First-principles data

Q: What does optB86b-vdW give for rutile titanium dioxide in P42/mnm, no. 136?
A: The unit-cell volume is 62.82 Å³, the number of formula units Z is 2 and the volume per atom is 10.47 Å³.

Q: What does PBEsol give for KRhTe2 in P-3m1?
A: The volume of the unit cell is 110.0 Å³ and the number of atoms in the cell is 4.

Q: What does MACE-MPA-0 (machine-learned potential) give for UIr2Si2 in P4/nmm, no. 129 (remark: not the ground state)?
A: The unit cell volume is 167.9 Å³ and the number of formula units Z is 2.

Q: What does PET-OMat-S (machine-learned potential) give for PbCd4S3Se2 in C2/m, no. 12?
A: The cell volume (Z = 2) is 465.0 Å³.

Q: What does PET-OMat-S (machine-learned potential) give for CoNi2Si6 in Fmmm, no. 69?
A: The unit cell volume is 469.6 Å³, the number of atoms in the cell is 36 and the volume per atom is 13.04 Å³.

Q: What does r2SCAN give for Ba2SrRhO6 in Fm-3m, no. 225?
A: The unit cell volume (Z = 4) is 624.0 Å³.

Task: estimate the SCAN result for RaAs2O6 in P-31m, no. 162.
Answer: volume of the unit cell 126.2 Å³ and number of atoms in the cell 9

Task: estimate the LDA result for B2NP in P-6m2.
Answer: cell volume V (4 atoms) 47.23 Å³

Task: estimate the r2SCAN result for Al3Si in Pm-3m, no. 221.
Answer: cell volume 61.28 Å³ and number of formula units Z 1

Q: What does PET-OMAD-S (machine-learned potential) give for MgLa6Si in P4/mmm, no. 123?
A: The unit cell volume is 235.8 Å³ and the number of atoms in the cell is 8.

Task: estimate the r2SCAN result for Ba2YbSc2S6 in C2/c.
Answer: unit cell volume (Z = 4) 1081 Å³

Task: estimate the rev-vdW-DF2 result for Mn2AlB2 MAB phase in Cmmm.
Answer: cell volume 90.10 Å³ and number of formula units Z 2

Q: What does r2SCAN give for RbLiWO4 in P31c, no. 159?
A: The cell volume V is 254.7 Å³, the number of atoms in the cell is 14 and the volume per atom is 18.20 Å³.

Task: estimate the PBE result for white tin (tin).
Answer: unit-cell volume (4 atoms) 113.6 Å³

Q: What does BEEF-vdW give for Ni2NbAl in Fm-3m, no. 225?
A: The volume of the conventional unit cell is 217.4 Å³, the number of atoms in the cell is 16 and the volume per atom is 13.59 Å³.

Q: What does r²SCAN+rVV10 give for NaOsCl6 in R-3?
A: The conventional cell volume (hexagonal axes, Z = 3) is 580.8 Å³.